## monoclinic lithium metatitanate
G0W0 from r²SCAN results
G0W0 Fermi surface complexity factor for electrons: 2.5
electron effective mass m* from single-shot GW along the axis of smallest mass: 1.76 mₑ
electron effective mass m* from one-shot GW along the axis of largest mass: 2.97 mₑ
assured electron complexity factor (G0W0): 1.3
assured electron DOS mass mde from one-shot GW: 2.92 mₑ